Simulation summary

lithium silver iodide Li4AgI5 (P3m1) / r²SCAN+rVV10 / energy above the convex hull: 7 meV/atom / cohesive energy: 2.83 eV per atom / D_calc: 3.92 g/cm³ / formation energy per atom including spin-orbit coupling: -1.124 eV per atom
CaAl2Si2-type BaMg2As2, Ba self-interstitial, in the growth environment that most promotes this defect / r²SCAN+rVV10 with HSE06 band edges (remark: further charges may be stable) / defect formation energy at the valence band maximum (q = +2): 0.31 eV / defect formation energy at the valence band maximum (q = +1): 1.88 eV / defect formation energy at the valence band maximum (q = 0): 3.52 eV
intermetallic Y5Au2Bi (I4/mcm) / r2SCAN / ε2 at 3 eV excluding the intraband (Drude) term: 9.0 / ε2 at 5 eV excluding the intraband (Drude) term: 7.2
BaZn2Si2O7 (Cmcm), (110) slab, terminated by 2 O over Si, from the bulk band edges / r2SCAN / surface electron affinity χ: 3.09 eV
Ba2TeO5 (C2/c) / r2SCAN / ΔHf: -2.26 eV per atom
ordered AlSb0.25As0.75 (P-43m), missing Al atom / r²SCAN+rVV10 with HSE06 band edges (remark: further charges may be stable) / zero-phonon line energy E_ZPL for capture of an electron by the defect with charge +1: 0.87 eV / structural relaxation energy after a defect of charge +1 captures an electron: 0.74 eV / avg. phonon energy (e⁻ capture at q = +1): 15 meV / classical barrier for nonradiative electron capture in the +1 charge state: 0.01 eV
silver tantalum bromide Ag2TaBr8 (P2/m) / r²SCAN+rVV10 / density of electronic states at εF: 0.14 per eV per atom
intermetallic La2Ag (I4/mcm) / r2SCAN / width of the energy range where the principal components of Re ε differ in sign: 0.00 eV / average interband ε₂ between 800 and 2500 nm: 59